Computed values

r²SCAN+rVV10 predicts that P-62m SrP(10-10) grown on P21/c ZrO2(111) has an interface separation energy of 1.12 J m-2, a shortest distance across the interface of 2.32 Å and an interface dipole barrier of -1.51 eV.